DFT results

Crystal & Space group & Functional & Result \\
\hline
ZnAg$_2$Zr$_3$ & P4/mmm & DFT (r2SCAN) & magnetic moment 1.11 μB/formula unit \\
zinc germanium diarsenide (ZnGeAs$_2$) & P-4m2 & rev-vdW-DF2 & magnetic moment 0.00 μB per formula unit \\